{"formula": "MoBr4Cl", "sg": "P-1, No. 2", "xc": "a test of r2SCAN+U+rVV10's magnetic order (no splitting calculated)", "remark": "not an altermagnet", "average altermagnetic spin splitting (HSE06) [eV]": 0.000}
{"formula": "UCoRbN3", "sg": "P21/m, No. 11", "xc": "DFT-r2SCAN", "E above hull [meV atom⁻¹]": 55, "cohesive energy per atom [eV atom⁻¹]": 4.99, "mass per unit volume [g/cc]": 6.60, "formation energy with SOC [eV atom⁻¹]": -0.803}
{"formula": "ThCaCs2Se4", "sg": "P2/m, No. 10", "xc": "TASK", "calculated band gap E_g [eV]": 3.2}
{"formula": "Ag4Bi3SbO4S4", "sg": "I4mm", "xc": "SevenNet-l3i5+D3(BJ) (machine-learned potential)", "frequency of the highest optical mode at Γ in the computed cell [1/cm]": 500.1}
{"formula": "CuLaP2", "sg": "Fmm2, No. 42", "xc": "DFT-r2SCAN", "ε_2 at 3 eV excluding the intraband (Drude) term": 17, "ε_2 at 5 eV excluding the intraband (Drude) term": 9.3}
{"formula": "Mn3N", "sg": "P6322, No. 182", "xc": "r2SCAN+DMFT at 600 K with a fixed double counting", "minimum of the magnetic-ion character at the VBM and at the CBM (DMFT, 0 if gapless or if the gap is set by a wide band) [%]": 0.00}
{"formula": "YH2Cl", "sg": "P6/mmm, No. 191", "case": "(11-20) surface, thickness t = 3.8 Å", "xc": "DFT-r2SCAN", "surface energy σ [J/m²]": 0.5}
{"formula": "Pt6Mg5Ge", "sg": "Cmmm, No. 65", "xc": "DFT-r2SCAN", "DOS(E_F) (with SOC) [per eV per atom]": 0.22}
{"formula": "BiOSe", "sg": "I4/mmm, No. 139", "xc": "HSE06 + spin-orbit coupling", "thermopower of the undoped material at 600 K assuming DOS-proportional scattering [μV K⁻¹]": -713, "thermopower of the undoped material at 900 K assuming DOS-proportional scattering [μV K⁻¹]": -486}
{"formula": "MgMnPd6", "sg": "I4mm", "case": "(100) surface, 3.9 Å film", "xc": "AM05", "work function Φ [eV]": 4.5}
{"formula": "Mn2SiGe", "sg": "P21, No. 4", "xc": "PET-OMat-S (machine-learned potential)", "bulk elastic modulus [GPa]": 110}
{"formula": "NaCeMnWO6", "sg": "R3m", "xc": "r2SCAN+U", "m_e* in the ab plane [m_0]": 4.8, "m_e* along c [m_0]": 10}